Simulation summary

Compound  Space group  Method  Result
PtNdSb  P63mc, No. 186  r2SCAN  bulk modulus B 96 GPa
Pa3LiNa4Se8  R-3m, No. 166  r2SCAN+rVV10  Pa 6d projected DOS at the Fermi level (states/eV per Pa atom) 0.60; Pa 5f projected DOS at the Fermi level (states/eV per Pa atom) 1.41; Se 4p projected DOS at the Fermi level (states/eV per Se atom) 0.050